DFT (PBE) gives EuBeF4 (Cmcm) a unit-cell volume (Z = 4) of 376.1 Å³.